When the 193Ir Mössbauer spectrum of La6IrS5 (C2/m) is calculated with r2SCAN+rVV10, the chemical isomer shift of Ir relative to iridium metal is 3.68 mm/s.
We ran r2SCAN + SOC on holes in CuInS2 (R3m) (remark: The undoped crystal's own electrons and holes change the coefficient by 10 μV/K or more up to 10²⁰ per cm³ at 300 K, up to 10²⁰ at 600 K and up to 10²¹ at 900 K, and the second set's often at heavier doping and lower temperature too. Those values, of which some even have their sign reversed, hang on the overlap, and on giving electrons and holes the same relaxation time. r2SCAN can close a real gap. HSE06 gives these bands a gap of 0.02 eV) and found that its S (600 K, doping 1e+18 cm⁻³) is -17 μV K⁻¹, its S (600 K, doping 1e+19 cm⁻³) is -14 μV K⁻¹, its S (600 K, doping 1e+20 cm⁻³) is 18 μV K⁻¹ and its S (600 K, doping 1e+21 cm⁻³) is 90 μV K⁻¹.
We ran r2SCAN+rVV10 on Mg2MnSe3 (Imm2) and found that its hole mass along the b-axis is 1.4 m₀, its effective hole mass along the crystallographic c axis is 2.4 m₀ and its m_h* (∥ a) is 6.6 m₀.
We ran r2SCAN+U on MgInVO4 (P4122) (temperature: 600 K) and found that its cubic anharmonicity of the forces at classical thermal amplitudes as a percentage of the harmonic term is 24, its percentage share of four-phonon interactions in the scattering of heat-conducting phonons is 5 and its percent of lattice heat conduction due to interband phonon tunneling is 10.
When Tl2Pb2USe6 (C2/m) is calculated with r2SCAN+rVV10, the V_zz at the Tl nucleus is -4.18 ×10²¹ V/m², the asymmetry parameter of the electric field gradient at Tl is 0.40, the V_zz at the Pb nucleus is -3.13 ×10²¹ V/m², the asymmetry parameter of the electric field gradient at Pb is 0.57, the V_zz at the U nucleus is 3.99 ×10²¹ V/m² and the asymmetry parameter of the electric field gradient at U is 0.14.
When ordered SnPbSe0.5Te1.5 (P3m1) is calculated with r2SCAN+rVV10, the volume is 39.9 Å³/atom.
When Tl2ErBr5 (C2/c) is calculated with r2SCAN+rVV10 shifted to the HSE06 gap (remark: 4f levels left out), the lowest photon energy with direct absorption coefficient α_dir ≥ 1 μm⁻¹ is 4.39 eV, the calculated blueshift of the absorption onset from the bandgap is 0.30 eV, the lowest photon energy with direct absorption coefficient α_dir ≥ 10 μm⁻¹ is 4.57 eV, the direct absorption coefficient at 589 nm is 0.00 per μm and the limiting efficiency of a 0.5-micrometre-thick solar cell based on the direct absorption spectrum is 0.0 %.
We ran r2SCAN+rVV10 on Th3N4 (0001) [R-3m] covered by Nb4O5 (201) [P42/nmc] (remark: this method failed a lab check: work of separation) and found that its work of separation (WoS) is 1.78 J/m².
We ran r2SCAN+rVV10 on Ba4Rh2CuZn (P-6m2) and found that its mean Bader charge on barium atoms is 0.80 e, its mean Bader charge on rhodium atoms is -1.24 e, its mean Bader charge on copper atoms is -0.46 e and its mean Bader charge on zinc atoms is -0.25 e.
When CaSc3Zn4 (P4/mmm) is calculated with r²SCAN, the electronic density of states at the Fermi level N(E_F) is 0.65 per eV per atom.
We ran r2SCAN+rVV10 on TlCd2InCl8 (C2/m) and found that its magnitude of C_Q(In) is 62.4 MHz and its highest nuclear quadrupole resonance frequency of indium is 10.4 MHz.
We ran r²SCAN on Ti2Pd3Cu4 (C2/m) and found that its (ρλ)_max (worst transport axis) is 26.8 ×10⁻¹⁶ Ω m².
We ran MACE-MPA-0 (machine-learned potential) on CsCdCoH6 (P312) (at 3 GPa) and found that its volume is 12.8 Å³/atom.
When T-La2CuO4 (I4/mmm) is calculated with PBEsol+U, the vibrational frequency with the highest IR intensity is 215 cm^-1, the IR intensity of the most intense mode is 2092 km/mol, the total infrared absorption intensity is 5822 km/mol and the largest ω_LO among the polar modes is 732 cm^-1.
When C7H3N2NaO6 (P3121) is calculated with r2SCAN+rVV10 and r2SCAN, the maximum longitudinal piezoelectric modulus e is 0.02 C m⁻², the piezoelectric coefficient d_33 maximized over crystal orientation is 1.1 pC/N, the absolute hydrostatic piezoelectric constant d_h is 0.0 pC/N, the largest longitudinal open-circuit electric field per unit uniaxial stress is 31.6 mV m/N, the highest electromechanical coupling constant K² (thickness mode) is 0.0 % and the max. thickness-shear k² is 0.3 %.
When thulium incorporated on the indium sublattice in BaIn2Se4 (Fddd) (32h site at (0.09, 0.3, 0.25)) is calculated with r2SCAN+rVV10 with HSE06 band edges, the ZPL energy for hole capture by the -2 charge state is 2.16 eV, the Franck–Condon relaxation energy on hole trapping by the -2 charge state is 0.51 eV, the average vibrational quantum for hole capture by a center of charge -2 is 15 meV, the S (Huang–Rhys, lower bound) for h⁺ capture at q = -2 is 33.7, the classical barrier ΔE_b for non-radiative hole capture in the -2 charge state is 1.31 eV and the PL peak position for radiative hole capture by the -2 charge state is 1.64 eV.
When NiSiGe (Pmn21) is calculated with PET-OMat-S (machine-learned potential), the Voigt–Reuss–Hill shear modulus is 41.35 GPa, the E_Hill is 111.0 GPa, the Poisson's ratio (Voigt–Reuss–Hill average) is 0.342, the v_L (polycrystal) is 5.358 km/s, the transverse wave speed c_T in a polycrystalline solid is 2.623 km/s and the Θ_D (elastic) is 358.2 K.
When Ca2AgGe (P4/mmm) is calculated with r²SCAN, the imaginary dielectric function ε_2 (interband only) at 0.5 eV is 33, the imaginary dielectric function ε_2 (interband only) at 0.75 eV is 22, the imaginary dielectric function ε_2 (interband only) at 1 eV is 39, the imaginary dielectric function ε_2 (interband only) at 1.25 eV is 37, the imaginary dielectric function ε_2 (interband only) at 1.5 eV is 21 and the imaginary dielectric function ε_2 (interband only) at 2 eV is 11.
When ordered BaHf0.5Zr0.5O3 (Fm-3m) (temperature: 300 K) is calculated with r²SCAN, the median mean free path of heat carriers is 5.4 nm, the median speed of heat-carrying phonons is 3.0 km/s and the median relaxation time of heat-carrying phonons is 2.5 ps.
We ran r²SCAN on CaNiIn2 (Cmcm) and found that its average second-order on-site IFC of Ca atoms is 61 N/m, its average second-order on-site IFC of Ni atoms is 80 N/m and its average second-order on-site IFC of In atoms is 89 N/m.
When Ta3Ir5 (Amm2) is calculated with HSE, the wavenumber of the lowest-lying optical phonon at the Brillouin zone centre (negative if imaginary) is 83.74 cm^-1.
When Y2MnRh3Ge4 (P-4m2) is calculated with r²SCAN, the bulk elastic modulus is 132 GPa.
We ran HSE on V3IrN (Pm-3m) (in the Fe3IrN lattice) and found that its N(E) within ~0.2 eV of E_F is 0.421 states/eV per atom.
We ran r²SCAN on Y3FeSb (Pm-3m) and found that its N(E) within ~0.2 eV of E_F is 1.002 states/eV per atom, its Voigt–Reuss–Hill shear modulus is 25.98 GPa, its E_Hill is 67.98 GPa, its Poisson's ratio (Voigt–Reuss–Hill average) is 0.308, its v_L (polycrystal) is 4.080 km/s and its transverse wave speed c_T in a polycrystalline solid is 2.148 km/s.
We ran r2SCAN+U+rVV10 on C12H18Mn3N4O18 (P-1) and found that its electron effective mass m_n* (density of states) is 5.6 m₀, its effective conduction band density of states (300 K) is 3.4e+20 per cm³, its separation between the lowest conduction band and the next one of the same spin is 0.14 eV, its opposite-spin CB edge relative to the overall CB minimum is 0.01 eV, its effective mass of holes is 7.6 m₀ and its DOS effective mass m*_DOS (holes) is 5.8 m₀.
When zirconium incorporated on the yttrium sublattice in Y6WO12 (R-3) is calculated with HSE (remark: further charges may be stable), the E(0/+1) - E_VBM is 3.55 eV and the E_CBM - E(0/+1) is 0.98 eV.
We ran HSE on SnSiTe3 (P-31m) and found that its calculated band-gap energy is 0.00 eV.
We ran r2SCAN+U on BaLa2Cr2O7 (I4/mmm) and found that its energy offset ΔE to the next same-spin valence band is 0.00 eV.
We ran QSGW with the vertex on K2As2P (Fmmm) and found that its bandgap E_g (QSGW + vertex) is 1.73 eV and its lowest direct QP bandgap (QSGW incl. vertex correction) is 1.73 eV.
We ran r²SCAN on AgReO4 (I41/a) and found that its electron effective mass m_n* (density of states) is 1.9 m₀, its effective conduction band density of states (300 K) is 6.7e+19 per cm³, its ΔE to next CB is 0.16 eV, its effective mass of holes is 3.7 m₀, its DOS effective mass m*_DOS (holes) is 13 m₀ and its effective density of states for holes at T = 300 K is 1.1e+21 per cm³.
When Zn3TeS2 (I212121) (+1% biaxial strain in the (001) plane) is calculated with MACE-MPA-0 (machine-learned potential), the strain-induced change in total energy is 1.057 meV atom⁻¹ and the average in-plane normal stress (+ tensile, − compressive) is 0.798 GPa.
We ran a dielectric-dependent hybrid + SOC on the interface of β-(Al0.75Ga0.25)2O3 with β-(Al0.25Ga0.75)2O3, coherently strained to (001)-oriented β-(Al0.75Ga0.25)2O3 (remark: this method failed a lab check: barrier for holes) and found that its valence-band edge of β-(Al0.75Ga0.25)2O3 above that of β-(Al0.25Ga0.75)2O3 is -0.252 eV.